SevenNet-l3i5 (machine-learned potential) predicts that a neutral Mg-on-In antisite in Mg2La3Pt2AuIn (Amm2) (36-atom cell, from the pure elements) has a formation energy E_f of 0.4 eV.

PET-MAD-S 1.6 (machine-learned potential) gives the point defect Va_Ta× (3-fold site) in trigonal TaNbC2 (P31m, no. 157) (relative to the pure elements, supercell of 36 atoms) a formation energy E_f of 4.0 eV.

DFT-HSE06 predicts that the point defect Va_W× (site 1 of 3) in tetragonal W5Mo3 (P4/mmm, no. 123) (32-atom supercell, Mo-rich conditions) (remark: doubtful: it includes the strain energy of another functional's geometry) has a formation energy E_f of 4.0 eV.

DFT-r2SCAN predicts that the point defect Mg_Pd× (site 4 of 4) in tetragonal MgTi2Pd9 (P4/mmm, no. 123) (relative to the pure elements, supercell of 48 atoms) has a formation energy E_f of -0.6 eV.

DFT-r2SCAN gives the point defect Va_Y× in hexagonal YPt4In4 (P63/mmc, no. 194) (Y-rich chemical potentials) (remark: ends as In on Y's site, 4.9 Å from a vacancy of In) a formation energy E_f of 4.9 eV.

AM05 predicts that a neutral Cd-on-Hg antisite in CdHgZn2Te4 (Amm2) (32-atom cell, from the pure elements) (remark: doubtful: it includes the strain energy of another functional's geometry) has a formation energy E_f of -0.2 eV.

DFT-HSE06 predicts that the point defect Va_O× (next to 1 Al) in orthorhombic Sr4MoAlO8 (Cmmm, no. 65) (relative to the pure elements, supercell of 28 atoms) (remark: doubtful: it includes the strain energy of another functional's geometry) has a formation energy E_f of 4.3 eV.

DFT-r2SCAN gives the point defect Va_Fe× in tetragonal FeGa5 (I4/mcm, no. 140) (Fe-rich chemical potentials) a formation energy E_f of 1.0 eV.

DFT-HSE06 predicts that the point defect O_i× in monoclinic Pt3Ni5GeSi3 (Pm, no. 6) (relative to the pure elements, supercell of 24 atoms) (remark: doubtful: it includes the strain energy of another functional's geometry) has a formation energy E_f of 1.4 eV.

DFT-r2SCAN predicts that a neutral Sb vacancy in tolovkite (IrSbS) (P213) (Sb-rich) has a formation energy E_f of 4.8 eV.

DFT-r2SCAN predicts that the point defect Va_O× in triclinic aluminium vanadate (P-1, no. 2) (Wyckoff position 2i (0.16, 0.6, 0.93), O-rich limit) has a formation energy E_f of 4.2 eV.

r2SCAN+SOC gives the point defect Va_Cu× in cubic MgPtCu4 (F-43m, no. 216) (relative to the pure elements, supercell of 24 atoms) a formation energy E_f of 0.8 eV.

DFT-PBEsol gives a neutral O interstitial in Ta5NbAs3P3 (P3m1) (36-atom cell, from the pure elements) a formation energy E_f of -2.2 eV.

DFT-r2SCAN predicts that the point defect Va_Si× (site 2 of 2) in orthorhombic NaPd3Si2 (Imm2, no. 44) (relative to the pure elements, supercell of 36 atoms) has a formation energy E_f of 2.1 eV.

DFT-HSE06 gives the point defect Cu_Mg× in cubic MgCuP (F-43m, no. 216) (relative to the pure elements, supercell of 24 atoms) (remark: doubtful: it includes the strain energy of another functional's geometry) a formation energy E_f of 1.4 eV.

SevenNet-l3i5 (machine-learned potential) gives the point defect Si_Ge× (site 2 of 5) in monoclinic SiGe5N8 (Pm, no. 6) (relative to the pure elements, supercell of 28 atoms) a formation energy E_f of -2.3 eV.